First-principles data

r2SCAN+rVV10 gives Zr2In2Si3Te (space group No. 63) a net magnetic moment of 0.00 μB/formula unit. r2SCAN meta-GGA gives Ca4Cr6O13 (space group No. 217) (remark: another spin order may be lower) a net moment of 17.99 μB/formula unit. r2SCAN+rVV10 gives iodine(III) fluoride (IF3) (space group No. 63) a magnetic moment of 0.00 μB per formula unit. r2SCAN meta-GGA predicts that Chevrel phase CaMo6S8 has a total magnetic moment of 0.00 μB/formula unit. r2SCAN meta-GGA predicts that NbIrCoAl (space group F-43m) has a net moment of 2.00 μB per formula unit. r2SCAN meta-GGA predicts that YBi2O4Cl (space group No. 123) has a magnetic moment of 0.00 μB/formula unit. r2SCAN+rVV10 gives lithium tetrasilicate (Li2Si4O9) (space group No. 148) a magnetic moment of 0.00 μB/formula unit. r2SCAN+rVV10 predicts that InPuSnBr6 (space group No. 163) has a total magnetic moment of 5.00 μB/formula unit. DFT (PBEsol) predicts that PbCaFe2O6 (space group No. 123) (remark: another spin order may be lower) has a total magnetic moment of 7.12 μB/formula unit. r2SCAN meta-GGA gives AlB2-type gadolinium diboride a magnetic moment of 7.40 μB/formula unit. DFT (PBEsol) predicts that Ba2RhO4 (space group I4/mmm) has a total spin moment per formula unit of 0.00 μB. HSE06+D3 gives Sc2TeS2 (space group No. 71) a magnetic moment of 0.00 μB per formula unit.